We ran PBEsol+DMFT at 600 K, paramagnetic on AcTiO3 in R-3c (double counting: following, kelvin: 600) and found that its band gap of the paramagnetic state from DMFT is 0.0 eV, its correlation-induced mass enhancement calculated with DMFT is 2.1, its coefficient of the T-linear electronic heat capacity per formula unit in DMFT is 10.9 mJ/(mol K²), its largest long-lived local moment along one axis in paramagnetic DMFT is 0.5 Bohr magnetons and its largest single-axis instantaneous local moment from dynamical mean-field theory is 1.35 Bohr magnetons.
We ran PBEsol+DMFT at 600 K with a fixed double counting, paramagnetic on Ti<sub>5</sub>GeSb<sub>2</sub> in I4/mcm and found that its band gap of the paramagnetic state from DMFT is 0.0 eV, its correlation-induced mass enhancement calculated with DMFT is 1.2, its coefficient of the T-linear electronic heat capacity per formula unit in DMFT is 21.3 mJ/(mol K²), its largest single-axis instantaneous local moment from dynamical mean-field theory is 1.68 Bohr magnetons and its largest long-lived local moment along one axis in paramagnetic DMFT is 0.2 Bohr magnetons.
When the manganese technetium bromide MnTcBr<sub>6</sub> in R3 (double counting: following, kelvin: 600) is calculated with PBEsol+DMFT at 600 K, paramagnetic, the band gap of the paramagnetic state from DMFT is 1.8 eV, the largest long-lived local moment along one axis in paramagnetic DMFT is 4.8 Bohr magnetons and the largest single-axis instantaneous local moment from dynamical mean-field theory is 4.82 Bohr magnetons.
When the calcium iron silicide CaFeSi in P4/nmm (double counting: fixed, kelvin: 600) is calculated with PBEsol+DMFT at 600 K with a fixed double counting, paramagnetic, the band gap of the paramagnetic state from DMFT is 0.0 eV, the correlation-induced mass enhancement calculated with DMFT is 1.8, the coefficient of the T-linear electronic heat capacity per formula unit in DMFT is 11.8 mJ/(mol K²), the largest long-lived local moment along one axis in paramagnetic DMFT is 0.8 Bohr magnetons and the largest single-axis instantaneous local moment from dynamical mean-field theory is 1.93 Bohr magnetons.